Calculated properties

Within r2SCAN+rVV10, Ca3Y3MgTe8 [R-3m] is found to have an interband part of Im ε(ω) at a photon energy of 0.5 eV of 0.14, an interband part of Im ε(ω) at a photon energy of 0.75 eV of 0.04, an interband part of Im ε(ω) at a photon energy of 1 eV of 0.42, an interband part of Im ε(ω) at a photon energy of 1.25 eV of 0.78, an interband part of Im ε(ω) at a photon energy of 1.5 eV of 0.19 and an interband part of Im ε(ω) at a photon energy of 2 eV of 0.42. YMgB4 [Pbam] was studied in DFT (r2SCAN), where its interband part of Im ε(ω) at a photon energy of 0.5 eV equals 16, its interband part of Im ε(ω) at a photon energy of 0.75 eV equals 11, its interband part of Im ε(ω) at a photon energy of 1 eV equals 11, its interband part of Im ε(ω) at a photon energy of 1.25 eV equals 9.9, its interband part of Im ε(ω) at a photon energy of 1.5 eV equals 11 and its interband part of Im ε(ω) at a photon energy of 2 eV equals 9.6. Pd2Tl [Pnma] was studied in DFT (r2SCAN), where its interband part of Im ε(ω) at a photon energy of 3 eV equals 9.7 and its interband part of Im ε(ω) at a photon energy of 5 eV equals 6.7. Within DFT (r2SCAN), HfV$_4$Mo [F-43m] is found to have an interband part of Im ε(ω) at a photon energy of 0.5 eV of 60, an interband part of Im ε(ω) at a photon energy of 0.75 eV of 58, an interband part of Im ε(ω) at a photon energy of 1 eV of 43, an interband part of Im ε(ω) at a photon energy of 1.25 eV of 38, an interband part of Im ε(ω) at a photon energy of 1.5 eV of 43 and an interband part of Im ε(ω) at a photon energy of 2 eV of 43.